| Formula | Symmetry | Method | Result |
|---|---|---|---|
| Ni₄GeSi₃ | R3 | GGA-PBEsol | volume of the unit cell (hexagonal axes) 276.6 Å³; number of formula units Z 3 |
| TaTiNbMo5 | I4mm | r2SCAN meta-GGA | volume of the unit cell 258.0 Å³; number of atoms in the cell 16 |
| Sc3Pd2Zn3Ga | P-6 | MACE-MPA-0 (machine-learned potential) | volume of the unit cell 157.6 Å³; number of atoms in the cell 9 |
| MgCdPb₂P₄ | I4̄ | HSE06 hybrid DFT | volume of the unit cell 425.4 Å³; number of atoms in the cell 16 |
| Ag₃Sn | Pm3̄m | GGA-PBEsol | volume of the unit cell 72.75 Å³; number of formula units Z 1 |
| D022 vanadium trialuminide | I4/mmm | r2SCAN+D3 | volume of the unit cell (Z = 2) 113.5 Å³; volume per atom 14.19 Å³ |
| NbInB | Cmcm | r2SCAN+rVV10 | volume of the unit cell (Z = 4) 189.2 Å³; volume per atom 15.77 Å³ |
| Ta₂Nb₂CN₃ | Amm2 | MACE-MPA-0 (machine-learned potential) | volume of the unit cell 177.3 Å³; number of atoms in the cell 16 |